First-principles data

| formula | symmetry | case | theory | Curie-Weiss temperature from energy mapping [K] | spin-wave bandwidth from exchange constants fitted to magnetic orderings [meV] | magnon stiffness by total-energy mapping analysis [meV Å²] |
|---|---|---|---|---|---|---|
| FeOCl | Cm, no. 8 | transition: Curie | r²SCAN+U fit to orders | -545 | 69 | 297 |